At the r2SCAN meta-GGA level, ordered Hf0.5Zr0.5Pd (Amm2, No. 38) shows a density of 10.69 g/cm³, an energy above competing phases of 0 meV/atom, a cohesive energy of 5.74 eV/atom and a states at Fermi level of 0.53 per eV per atom.
According to r2SCAN meta-GGA, YTlSe2 (R-3m, No. 166) has a density of 6.40 g/cm³, an energy above competing phases of 11 meV/atom and a cohesive energy of 4.42 eV/atom. When YTlSe2 (monoclinic) is measured, the density is 6.34 g/cm³ (X-ray).
At the DFT (PBEsol) level, zinc-blende HgTe shows a density of 7.873 g/cm³, a mean distance to the nearest neighbour of 2.822 Å, a lattice constant a of 6.518 Å and a mean distance from the Hg site to its 4 nearest neighbours of 2.822 Å. Experimentally, it has a density of 8.17 g/cm³ and a = 6.453 Å (zincblende, 300 K).
According to r2SCAN meta-GGA, delafossite ScCuO2 (R-3m, No. 166) has a density of 4.59 g/cm³, an energy above competing phases of 9 meV/atom and a cohesive energy of 5.99 eV/atom.
According to r2SCAN meta-GGA, Sn2Pb3Se5 (C2/m, No. 12) has a density of 7.274 g/cm³, a mean distance to the nearest neighbour of 3.037 Å, a lattice constant a of 14.36 Å, a lattice constant b of 4.325 Å, a lattice constant c of 10.60 Å and a β of the conventional cell of 119.5 °.
According to r2SCAN meta-GGA, Ti2ZrH4 (Fd-3m, No. 227) has a density of 4.73 g/cm³, an energy above competing phases of -20 meV/atom, a cohesive energy of 4.02 eV/atom and a states at Fermi level of 0.05 per eV per atom.
According to r2SCAN meta-GGA, FeTiSi (Pnma, No. 62) has a density of 5.60 g/cm³, an energy above competing phases of 50 meV/atom, a cohesive energy of 5.27 eV/atom and a states at Fermi level of 0.14 per eV per atom. In experiments on FeTiSi (ordered Fe2P-type superstructure, orthorhombic, Ima2), the density is 5.57 g/cm³ (directly measured density).
At the r2SCAN meta-GGA level, SnZn3Ba2 (P6/mmm, No. 191) shows a density of 5.38 g/cm³, a cohesive energy of 2.34 eV/atom and a states at Fermi level of 0.72 per eV per atom.
At the DFT (PBEsol) level, Al (Fm-3m, No. 225) ((001) biaxial strain, ε = +0.75%) (remark: doubtful: the k-mesh, or the interpolation on it, may be too coarse) shows a density of 2.735 g/cm³, a mean distance to the nearest neighbour of 2.846 Å, a shortest distance from Al to its first shell of neighbours of 2.846 Å, a longest distance from Al to its first shell of neighbours of 2.860 Å and a strain normal to the (001) plane of -0.222 %. In experiments on unstrained Al (fcc, Fm-3m), the density is 2.7 g/cm³.
At the DFT (PBE) level, NaPF6Ar (F-43m, No. 216) shows a density of 2.25 g/cm³, an energy above competing phases of 69 meV/atom and a cohesive energy of 3.63 eV/atom.
At the r2SCAN meta-GGA level, Cu6Ca2P5 (I4/mmm, No. 139) (ISPIN = 1) shows a density of 5.26 g/cm³, a cohesive energy of 3.97 eV/atom and a states at Fermi level of 0.17 per eV per atom.
At the DFT (PBEsol) level, Ga (Cmce) shows a density of 6.065 g/cm³, a mean distance to the nearest neighbour of 2.480 Å, a shortest distance from Ga to its first shell of neighbours of 2.480 Å and a longest distance from Ga to its first shell of neighbours of 2.778 Å. In experiments on Ga (Cmce), the density is 5.907 g/cm³ (orthorhombic, 293 K).
According to r²SCAN+rVV10, K2PoTe2 (Cmce, No. 64) has a density of 4.89 g/cm³, an energy above competing phases of -30 meV/atom and a cohesive energy of 2.71 eV/atom.
According to DFT (PBE), LiB2F7 (P21, No. 4) has a density of 2.02 g/cm³, an energy above competing phases of 7 meV/atom and a cohesive energy of 5.13 eV/atom.
According to r2SCAN meta-GGA, CoCrO4H2 (Pmc21, No. 26) has a density of 4.39 g/cm³, an energy above competing phases of 28 meV/atom and a cohesive energy of 4.59 eV/atom.
According to r²SCAN+rVV10, orthorhombic Sr2Ge has a density of 4.14 g/cm³, an energy above competing phases of -63 meV/atom and a cohesive energy of 3.31 eV/atom.
According to r²SCAN+rVV10, ZrCl3 (Immm) has a density of 3.38 g/cm³, an energy above competing phases of 64 meV/atom, a cohesive energy of 4.53 eV/atom and a states at Fermi level of 0.46 per eV per atom. When ZrCl3 (hexagonal) is measured, the density is 3 g/cm³.
According to PBE+U, β-FeLiPO4 has a density of 3.56 g/cm³. As measured, FeLiPO4 (triphylite, Pnma) has a density of 3.58 g/cm³.
At the r2SCAN meta-GGA level, Zn2BaSi2 (I4/mmm, No. 139) shows a density of 5.27 g/cm³, an energy above competing phases of -15 meV/atom, a cohesive energy of 3.22 eV/atom and a states at Fermi level of 0.16 per eV per atom.
At the r2SCAN meta-GGA level, Pt4KSiAs2 (P4/mmm, No. 123) shows a density of 10.42 g/cm³, a cohesive energy of 4.85 eV/atom and a states at Fermi level of 0.39 per eV per atom.
According to r²SCAN+rVV10, TaTiTe4 (P63/mmc, No. 194) has a density of 7.51 g/cm³, an energy above competing phases of 14 meV/atom, a cohesive energy of 4.49 eV/atom and a states at Fermi level of 0.45 per eV per atom.
At the r²SCAN+rVV10 level, RhCuRb2Cl6 (Fm-3m, No. 225) shows a density of 4.03 g/cm³, an energy above competing phases of 4 meV/atom and a cohesive energy of 3.41 eV/atom.
According to r²SCAN+U, LuMnMo2ReO12 (R3) has a density of 3.75 g/cm³ and an energy above competing phases of 31 meV/atom.
At the r2SCAN meta-GGA level, spinel Y2CdS4 (Fd-3m) shows a density of 3.90 g/cm³, an energy above competing phases of -2 meV/atom and a cohesive energy of 4.97 eV/atom. Experimentally, it has a density of 3.94 g/cm³ (spinel, X-ray density).